Task: estimate the DFT-r2SCAN result for Ba3Bi2PuO9 (P-3m1).
Answer: cell volume per atom 17.3 Å^3/atom